Task: estimate the r²SCAN+rVV10 result for Zn–W–Ge–O glass (26.5 at.% Zn, 7.9 at.% W, 5.1 at.% Ge and 60.5 at.% O) (remark: a learned potential made the glass).
Answer: lattice vibrational entropy at 300 K 2.71 k_B per atom and phonon zero-point energy 66.3 meV/atom